intermetallic Co₈Ir in I4/mmm by r2SCAN meta-GGA → N(EF) 0.71 per eV per atom
intermetallic Sr₂Mg₁₆In in R3m by r2SCAN meta-GGA → N(EF) 0.42 per eV per atom
La₂NCl in R-3m by r2SCAN meta-GGA → N(EF) 0.26 per eV per atom
magnesium iridium tin boride Mg₂Ir₅SnB₂ in P4/mbm by r2SCAN meta-GGA → N(EF) 0.13 per eV per atom